DFT results

Within r²SCAN, SrZn(OH)4·H2O (space group #2) is found to have a unit cell volume of 259.2 Å³ and a number of atoms in the cell of 26. Pt2AgS3 (space group #164) was studied in r2SCAN+SOC, where its unit cell volume (12 atoms) equals 224.7 Å³. SrCaHg4 (space group #8) was studied in HSE06, where its unit cell volume equals 329.0 Å³ and its number of formula units Z equals 2. Li3ClI2 (space group #44) was studied in PET-OMat-S+D3(BJ) (machine-learned potential), where its unit cell volume equals 319.4 Å³ and its number of atoms in the cell equals 12. Within optB88-vdW, Li3LaBi2 (space group #164) is found to have a unit cell volume (Z = 1) of 148.3 Å³. Within EAM (force field), TiAg3 (space group I4/mmm) is found to have a unit cell volume (Z = 2) of 138.4 Å³. rutile-type SiO2 was studied in PBEsol, where its unit cell volume equals 47.20 Å³ and its number of atoms in the cell equals 6. PdHfO4 (space group #30) was studied in r²SCAN, where its unit cell volume equals 136.9 Å³ and its number of formula units Z equals 2.